We ran vdW-DF-C09 on Rb2SeCl6 (Fm-3m) and found that its conventional cell volume is 959.4 Å³ and its number of atoms in the cell is 36.
When ThZrTiO6 (No. 8) is calculated with GGA-PBEsol, the conventional cell volume is 244.7 Å³ and the number of formula units Z is 2.
When TlInSe2 (R3m) is calculated with r²SCAN, the conventional cell volume (hexagonal axes) is 326.9 Å³ and the number of formula units Z is 3.
When LaTaO4 (No. 13) is calculated with PET-OMat-S (machine-learned potential), the conventional cell volume is 168.6 Å³, the number of formula units Z is 2 and the volume per atom is 14.05 Å³.
We ran r2SCAN+rVV10 on Rb4PbBr6 (No. 167) and found that its conventional cell volume (hexagonal axes) is 2467 Å³ and its number of formula units Z is 6.
When MgWO4 (No. 88) is calculated with r²SCAN, the conventional cell volume (Z = 4) is 262.1 Å³ and the volume per atom is 10.92 Å³.
We ran r²SCAN on La2Pd4InAl (No. 164) and found that its conventional cell volume is 172.0 Å³, its number of formula units Z is 1 and its volume per atom is 21.50 Å³.
We ran HSE06+D3 on CdPSeS2 (No. 12) and found that its conventional cell volume (Z = 4) is 476.5 Å³ and its volume per atom is 23.82 Å³.
When Mg3SeS2 (No. 9) is calculated with r²SCAN, the conventional cell volume (24 atoms) is 571.9 Å³.
We ran r²SCAN on NiPd14Te (No. 38) and found that its conventional cell volume is 483.5 Å³ and its number of atoms in the cell is 32.
We ran r²SCAN on LiAuF6 (No. 148) and found that its conventional cell volume (hexagonal axes, 24 atoms) is 291.4 Å³.
When Ag3HgVO4 (No. 1) is calculated with r2SCAN+U, the conventional cell volume (Z = 1) is 138.4 Å³.
When NiAg3Cu2Al8 (No. 6) is calculated with HSE06, the conventional cell volume is 212.3 Å³ and the number of formula units Z is 1.
We ran r²SCAN on ordered BaZr0.5Ti0.5O3 (No. 225) and found that its conventional cell volume (40 atoms) is 551.5 Å³ and its volume per atom is 13.79 Å³.
We ran r²SCAN on Y5Ta2O12 (No. 12) and found that its conventional cell volume is 509.4 Å³ and its number of atoms in the cell is 38.
We ran GGA-PBEsol on PtRu2NiGe4 (No. 6) and found that its conventional cell volume is 117.3 Å³ and its number of formula units Z is 1.
When H3AsO3 (No. 161) is calculated with r2SCAN+rVV10, the conventional cell volume (hexagonal axes, Z = 6) is 443.5 Å³ and the volume per atom is 10.56 Å³.
We ran GGA-PBEsol on L12 MgAg3 (No. 221) and found that its conventional cell volume (Z = 1) is 67.88 Å³.
We ran PBE+D3(BJ) on WAsBr (No. 156) and found that its conventional cell volume (Z = 4) is 233.2 Å³.
When Na3Fe2CrO6 (C2/m) is calculated with r2SCAN+U, the conventional cell volume (24 atoms) is 251.0 Å³ and the volume per atom is 10.46 Å³.
We ran RPBE on CaMg2Bi2 (No. 164) and found that its conventional cell volume is 159.2 Å³ and its number of atoms in the cell is 5.
We ran r²SCAN on CdAlGe3Si3AsS (No. 160) and found that its conventional cell volume (hexagonal axes) is 1341 Å³ and its number of formula units Z is 6.
When Ti2Cu3 (No. 139) is calculated with LDA (remark: doubtful), the conventional cell volume is 129.0 Å³ and the number of atoms in the cell is 10.
We ran MACE-MPA-0 (machine-learned potential) on InVO4 (No. 65) and found that its conventional cell volume is 140.8 Å³ and its number of atoms in the cell is 12.
We ran GGA-PBEsol on Mo2N (No. 194) and found that its conventional cell volume is 71.52 Å³ and its number of formula units Z is 2.
We ran r2SCAN+rVV10 on gittinsite (CaZrSi2O7) and found that its conventional cell volume (Z = 2) is 271.3 Å³.
We ran r²SCAN on SrRh3Si2 (Imma) and found that its conventional cell volume is 395.0 Å³ and its number of formula units Z is 4.
We ran r²SCAN on Ru2B3 (No. 194) and found that its conventional cell volume is 93.50 Å³ and its number of formula units Z is 2.
We ran r2SCAN+rVV10 on Cs2W3Mo3Te6 (No. 174) and found that its conventional cell volume is 409.6 Å³ and its number of formula units Z is 1.
When ScGa2 (No. 11) is calculated with PET-OMAD-S (machine-learned potential), the conventional cell volume (Z = 2) is 107.1 Å³ and the volume per atom is 17.84 Å³.
We ran r2SCAN+D3(BJ) on SbB7P8 (No. 25) and found that its conventional cell volume is 270.9 Å³ and its number of atoms in the cell is 16.
When double perovskite Sr2AlTaO6 (No. 225) is calculated with MS2, the conventional cell volume is 469.6 Å³ and the number of formula units Z is 4.